Calculated properties

amorphous AlN, Al self-interstitial, site average by HSE06 hybrid DFT (remark: this method failed its lab check in oxides; a learned potential made the glass; only 3 of 6 sites gave a value) => effective correlation energy U_eff at q = +2 -0.11 eV
amorphous Al2HfO5, H on the O site, site average by HSE06 hybrid DFT (remark: this method failed its lab check; a learned potential made the glass; only 3 of 6 sites gave a value) => effective correlation energy U_eff at q = 0 -0.32 eV
amorphous SiO2, Rh on the Si site, site average by HSE06 hybrid DFT (remark: this method failed its lab check; a learned potential made the glass; HSE06 spreads holes too much in silica) => effective correlation energy U_eff at q = 0 2.08 eV, effective correlation energy U_eff at q = -1 2.36 eV
amorphous Si4N2O5, F on the N site, site average by HSE06 hybrid DFT (remark: this method failed its lab check in oxides; a learned potential made the glass; HSE06 spreads holes too much in silica; only 2 of 6 sites gave a value) => effective correlation energy U_eff at q = +1 -1.07 eV
amorphous Si2N2O, V on Si's site, mean over sites by HSE06 hybrid DFT (remark: this method failed its lab check in oxides; a learned potential made the glass) => effective correlation energy U_eff at q = 0 1.59 eV, effective correlation energy U_eff at q = -1 2.17 eV
amorphous Zr2Al2O7, O self-interstitial, site average by HSE06 hybrid DFT (remark: this method failed its lab check; a learned potential made the glass) => effective correlation energy U_eff at q = 0 1.55 eV, effective correlation energy U_eff at q = -1 -0.54 eV
amorphous Si3N4, Se on the Si site, site average by HSE06 hybrid DFT (remark: this method failed its lab check in oxides; a learned potential made the glass; only 1 of 6 sites gave a value) => effective correlation energy U_eff at q = 0 2.44 eV
amorphous In2O3, Cu at an interstitial site, site average by HSE06 hybrid DFT (remark: this method failed its lab check; a learned potential made the glass) => effective correlation energy U_eff at q = +2 1.54 eV